At the r²SCAN level, BaAl2Se4 [Cccm] shows a unit cell volume (Z = 4) of 818.3 Å³.

At the r²SCAN level, α-silver metavanadate [C2/c] shows a unit cell volume of 577.2 Å³ and a number of formula units Z of 8.

At the PET-OMat-S (machine-learned potential) level, Ti2Al [P-62m] shows a unit cell volume of 101.1 Å³ and a number of formula units Z of 2.

According to LDA, Cu3S2 [R32] has a unit cell volume (hexagonal axes, Z = 3) of 212.4 Å³.

At the optB86b-vdW level, MgAl2Te4 [R-3m] shows a unit cell volume (hexagonal axes) of 650.6 Å³ and a number of atoms in the cell of 21.

According to SevenNet-0 (machine-learned potential), As2O2Se [I4/mmm] has a unit cell volume (10 atoms) of 152.1 Å³ and a volume per atom of 15.21 Å³.

According to r2SCAN+D4, bismuth chloride (BiCl3) [Immm] has a unit cell volume of 241.3 Å³, a number of atoms in the cell of 8 and a volume per atom of 30.16 Å³.

At the r²SCAN level, VMnFe4 [F-43m] (remark: doubtful) shows a unit cell volume of 308.9 Å³ and a number of atoms in the cell of 24.

According to r²SCAN, Ag2MgGeTe4 [I-42m] has a unit cell volume of 512.0 Å³, a number of atoms in the cell of 16 and a volume per atom of 32.00 Å³.

According to HSE06, SrSc2HfO6 [R3] has a unit cell volume (hexagonal axes) of 385.7 Å³ and a number of formula units Z of 3.

At the r2SCAN+rVV10 level, Zr3FeZn2 [P4/mmm] shows a unit cell volume (Z = 1) of 105.6 Å³ and a volume per atom of 17.61 Å³.

At the r²SCAN level, Hf2V4H11 [R3] shows a unit cell volume (hexagonal axes, 51 atoms) of 359.6 Å³ and a volume per atom of 7.050 Å³.

According to r2SCAN+U, BiU3O4 [P4/mmm] has a unit cell volume (Z = 1) of 146.8 Å³.

At the r²SCAN level, CaSc3(BO3)4 [R32] shows a unit cell volume (hexagonal axes) of 660.6 Å³ and a number of atoms in the cell of 60.

At the r²SCAN level, BaPtSbF [P4/nmm] shows a unit cell volume of 188.2 Å³ and a number of formula units Z of 2.

According to r2SCAN+D3(BJ)-ATM, In3GaTe6 [R3] has a unit cell volume (hexagonal axes) of 932.4 Å³ and a number of formula units Z of 3.

At the PBEsol level, Sr2ScRuO6 [P4/mmm] shows a unit cell volume of 125.7 Å³ and a number of formula units Z of 1.

At the PBE level, pyrite-type SnO2 [Pa-3] shows a unit cell volume of 137.1 Å³ and a number of atoms in the cell of 12.

At the HSE06 level, polonium dioxide (PoO2) [Pbca] shows a unit cell volume (Z = 8) of 366.5 Å³ and a volume per atom of 15.27 Å³.

At the r²SCAN level, TaTi2C2N [P-3m1] shows a unit cell volume of 61.61 Å³, a number of formula units Z of 1 and a volume per atom of 10.27 Å³.

According to rVV10, HfTe [P4/nmm] has a unit cell volume (Z = 2) of 103.3 Å³.

At the rigid-ion Morse (force field) level, TiSi2O6 [C2] shows a unit cell volume (Z = 2) of 258.5 Å³.

According to r²SCAN, Ni6Zn5Ga [P2/m] has a unit cell volume of 139.4 Å³, a number of formula units Z of 1 and a volume per atom of 11.62 Å³.

At the r²SCAN level, La2PdSn3 [Cm] shows a unit cell volume of 321.0 Å³, a number of atoms in the cell of 12 and a volume per atom of 26.75 Å³.

At the r2SCAN+rVV10 level, PbSe3 [P21/m] shows a unit cell volume (Z = 2) of 236.2 Å³.

At the PBEsol level, Ta2NbRh9 [P-3m1] shows a unit cell volume (Z = 1) of 170.6 Å³.

According to r²SCAN, CoRu4Si [P4/mmm] has a unit cell volume of 77.34 Å³ and a number of atoms in the cell of 6.

At the rev-vdW-DF2 level, GaAlSe3 [Cmc21] shows a unit cell volume (Z = 4) of 462.8 Å³.

At the LDA level, AlGeO3 [P-31m] shows a unit cell volume (Z = 2) of 115.2 Å³.

According to r²SCAN, LaY2Li3 [P4/mmm] has a unit cell volume of 164.6 Å³ and a number of atoms in the cell of 6.

According to r²SCAN, YCuSe2 [Pnma] has a unit cell volume of 375.5 Å³, a number of formula units Z of 4 and a volume per atom of 23.47 Å³.

According to r2SCAN+rVV10, MgBe2Se3 [Cc] has a unit cell volume (24 atoms) of 474.7 Å³ and a volume per atom of 19.78 Å³.